Formula & Symmetry & Theory & Remark & Net moment [μB/formula unit] \\
\hline
orthorhombic zinc beryllium oxide ZnBeO₂ & Pca2₁, #29 & r2SCAN meta-GGA & - & 0.00 \\
cubic Sc₈Zr₃Fe₄ intermetallic & Fm3̄m, #225 & DFT (PBE) & another spin order may be lower & 0.96 \\
B2 FeCo & Pm3̄m, #221 & r2SCAN meta-GGA & - & 4.76 \\
tetragonal RbLa₂I₄Br & I4/mcm, #140 & HSE06+D3 & - & 0.00 \\
hexagonal potassium plumbate & P6₃/mcm, #193 & r2SCAN meta-GGA & - & 0.00 \\
tetragonal RhPd₃In₄ intermetallic & P4/mmm, #123 & r2SCAN meta-GGA & - & 0.00 \\
orthorhombic rubidium strontium beryllium iodide Rb₂SrBeI₆ & Cmc2₁, #36 & r2SCAN meta-GGA & - & 0.00 \\
monoclinic PtO₂(NO₂)(NO₃) & P2₁/m, #11 & r²SCAN+rVV10 & - & 0.00 \\
BiB3O6 & R3 & r2SCAN meta-GGA & - & 0.00 \\
TiSi3O8 & P3221 & r2SCAN meta-GGA & - & 0.00 \\
scheelite-type barium molybdate & - & r2SCAN meta-GGA & - & 0.00 \\
tetragonal NbWFe₂Ga₄Ge₄ & I4̄2m, #121 & r2SCAN meta-GGA & not the ground state & 4.87 \\